orthorhombic La3InTe2 (Immm, orthorhombic), (011) slab, terminated by Te over La and Te and, on the other side, terminated by La over In
functional: r²SCAN+rVV10
average surface energy: 1.04 J m-2
directionally averaged mean tensile surface stress f: 0.4 N/m

Ir2AuZn3 (Cmmm), (110) surface, ending in Zn over Ir, Zn and Ir and, on the other side, ending in Au over Zn
functional: r²SCAN
average surface energy: 1.78 J m-2
directionally averaged mean tensile surface stress f: 2.7 N/m

tetragonal V4Zn5 (I4/mmm, tetragonal), (101) slab, terminated by V2Zn over VZn2 and, on the other side, terminated by VZn2 over VZn2
functional: r²SCAN
average surface energy: 1.89 J m-2
directionally averaged mean tensile surface stress f: 1.4 N/m

TiAl3-type TaPd3, (101) slab, terminated by Pd over Ta and, on the other side, terminated by Pd over Pd and Ta
functional: r²SCAN
average surface energy: 2.37 J m-2
directionally averaged mean tensile surface stress f: 2.8 N/m

CuAu-ordered InAlAs2 (P-4m2), (100) surface, ending in InAs over AlAs and, on the other side, ending in AlAs over InAs
functional: r²SCAN+rVV10
average surface energy: 0.82 J m-2
empty surface state depth below E_C: 0.18 eV
directionally averaged mean tensile surface stress f: 0.6 N/m

tetragonal Hf3Si2 (P4/mbm, tetragonal), (100) slab, terminated by Hf over Si and, on the other side, terminated by Si over Hf
functional: r²SCAN
average surface energy: 2.32 J m-2
directionally averaged mean tensile surface stress f: 1.9 N/m

ThAu2Si2 (I4/mmm), (101) surface, ending in Au over Si and, on the other side, ending in Th over Au
functional: r²SCAN
average surface energy: 1.20 J m-2
directionally averaged mean tensile surface stress f: 1.5 N/m

tetragonal ErZn12 (I4/mmm, tetragonal), (101) slab, terminated by Zn over 4 Zn and, on the other side, terminated by Zn over ErZn4
functional: r²SCAN
average surface energy: 1.08 J m-2
directionally averaged mean tensile surface stress f: 0.7 N/m

orthorhombic Ho2Al (Pnma, orthorhombic), (100) slab, terminated by Ho over Al and, on the other side, terminated by Ho over Ho
functional: r²SCAN
average surface energy: 1.27 J m-2
directionally averaged mean tensile surface stress f: 1.1 N/m

rhombohedral MgZr2 (R-3m, rhombohedral), (01-12) slab, terminated by Mg over Zr and, on the other side, terminated by Zr over Zr
functional: r²SCAN
average surface energy: 1.49 J m-2
directionally averaged mean tensile surface stress f: 0.9 N/m

BeZnSi2P4 (I-4), (001) surface, ending in half a plane of ZnSi over 2 P
functional: r²SCAN
average surface energy: 1.38 J m-2
empty surface state depth below E_C: 0.71 eV
directionally averaged mean tensile surface stress f: 1.8 N/m

tetragonal SmPd2Ge2 (I4/mmm, tetragonal), (101) slab, terminated by Pd over Ge and, on the other side, terminated by Sm over Pd
functional: r²SCAN
average surface energy: 1.36 J m-2
directionally averaged mean tensile surface stress f: 0.8 N/m